Simulation summary

Hg2SrO2Cl2 (space group P21/c) by r²SCAN -> Sr-site V_zz 4.17 ×10²¹ V/m², EFG asymmetry (Sr) 0.99, magnitude of C_Q(Sr) 30.7 MHz, position of the highest-frequency peak in the strontium NQR spectrum 4.69 MHz
PdNb4Ta5 (space group P4/mmm) by r²SCAN -> Re ε_r at 633 nm wavelength -7.4, Im(ε) at 633 nm 18
ordered LiBa0.5Sr0.25Ca0.25P (space group C2/m), -0.75% uniaxial deformation along [100] by r²SCAN -> volume per atom 22.9 A^3/atom
Ba6ZnIn5 (space group Cmmm) by r²SCAN -> unscreened intraband plasma energy 3.50 eV, minimum unscreened plasma energy over polarizations 3.35 eV, lowest plasmon frequency 9.43 eV, plasmonic FOM (−Re ε/Im ε) at 633 nm 0.59, solar-weighted absorptance of an optically thick sample 37 %, fraction of daylight transmitted by a 10-nm-thick film 34 %
Li2MnVF6 (space group R3) by r²SCAN+U shifted to the HSE06 gap -> absorption threshold for vertical transitions at α = 1 μm⁻¹ 4.53 eV, calculated optical absorption onset relative to E_g 0.87 eV, absorption threshold for vertical transitions at α = 10 μm⁻¹ 8.16 eV, direct-transition absorption coefficient α(589 nm) 0.00 per μm, limiting efficiency of a 0.5-micrometre-thick solar cell based on the direct absorption spectrum 0.0 %
ScY (space group Pnma) by r²SCAN -> volume per atom 29.2 A^3/atom
ordered Na0.75Li0.25NO3 (space group R32) by r²SCAN -> electron density-of-states effective mass 2.2 m_e, N_c at 300 K 8.1e+19 per cm³, CB1–CB2 separation 0.63 eV, effective mass (holes) 13 m_e, density of states effective mass of holes 30 m_e, N_v at 300 K 4.1e+21 per cm³
MnMgTl2O6 (space group R3) by r²SCAN shifted to the HSE06 gap -> calculated optical absorption onset relative to E_g 0.32 eV, absorption threshold for vertical transitions at α = 10 μm⁻¹ 3.28 eV, direct-transition absorption coefficient α(589 nm) 0.00 per μm, limiting efficiency of a 0.5-micrometre-thick solar cell based on the direct absorption spectrum 7.6 %
Y2ScMgN (space group P4/mmm) by r²SCAN -> shear modulus μ 58.6 GPa, Young's modulus of elasticity 142 GPa, transverse contraction ratio 0.21, mass density 4.02 g/cm^3, K 80.7 GPa, universal anisotropy index A^U 0.27
In5S5Br (space group Pmn21) by HSE06 + spin-orbit coupling -> Seebeck coefficient S (undoped, DOS scattering, 900 K) -65 uV/K
SrEu2NpO6 (space group C2/m) by r²SCAN+U (remark: One compound that might be among its lowest competing phases, Eu4Np3O12 (structure by analogy, space group P1, with 19 atoms in its primitive cell), went uncalculated, so the energy above the hull may be too low) -> E above hull 96 meV per atom
Zn2Mn (space group P-62m) by r²SCAN -> largest local spin moment inside an integration sphere 3.77 μB
HgCsBr2 (space group I-42m) by r²SCAN+rVV10 -> magnitude of C_Q(Br) 204 MHz, position of the highest-frequency peak in the bromine NQR spectrum 102 MHz
TiLaRbO4 (space group P4/nmm) by r²SCAN -> Ti 3d orbital occupancy per atom 2.0, normalized first moment of the occupied Ti 3d projected density of states about the VBM -2.74 eV, O 2p orbital occupancy per atom 4.9, normalized first moment of the occupied O 2p projected density of states about the VBM -1.73 eV
IrPt2O6 (space group C2/m), temperature: 600 K by r²SCAN+rVV10 -> median group velocity of heat-carrying phonons along the direction of lowest thermal conductivity 1.0 km/s, κ-weighted median phonon lifetime for transport along the least conductive direction 28 ps
PtGeS (space group Pca21) by GW (G0W0 from r²SCAN) -> calculated direct band gap 2.02 eV, QP weight at the VBM 0.78, renormalisation factor Z at the conduction-band minimum 0.78, calculated direct gap E_g,dir with spin-orbit coupling included 1.99 eV